Compound; Symmetry; System; Functional; DFT-RPBE CH3 adsorption energy [eV]
Cu2As; P4/nmm; (100)-oriented surface; RPBE; 0.85
Pd4PtSnP; P4/mmm; (112) surface; RPBE; 0.76